DFT results

* TaV2Mn3 [P4/mmm]: r²SCAN unit cell volume (Z = 1) 83.70 Å³, volume per atom 13.95 Å³
* In2Ga4ScAlS12 [P1]: r²SCAN unit cell volume 416.0 Å³, number of atoms in the cell 20
* Sc3AsSe3 [Pm-3m]: r²SCAN unit cell volume (7 atoms) 158.5 Å³
* CsRuP2O7 [C2]: r²SCAN unit cell volume 381.9 Å³, number of formula units Z 2
* ZrTaC2 [P4/mmm]: PET-MAD-S 1.6 (machine-learned potential) unit cell volume 48.08 Å³, number of atoms in the cell 4
* Pb2SeTe [R-3m]: GGA-PBE unit cell volume (hexagonal axes, 12 atoms) 389.3 Å³
* K2NaP [R3m]: r²SCAN unit cell volume (hexagonal axes, Z = 3) 364.6 Å³, volume per atom 30.38 Å³
* Pt [Fm-3m]: rSCAN unit cell volume (4 atoms) 61.42 Å³, volume per atom 15.35 Å³
* Be11Al2Si11P24 [C2]: LAK unit cell volume (Z = 2) 1657 Å³
* Ag2MgGeS4 [I-4]: r2SCAN+rVV10 unit cell volume 352.8 Å³, number of atoms in the cell 16, volume per atom 22.05 Å³
* SiCO4 [C2221]: r²SCAN unit cell volume 241.3 Å³, number of formula units Z 4
* TiNi6As [P4/mmm]: r²SCAN unit cell volume (8 atoms) 90.40 Å³, volume per atom 11.30 Å³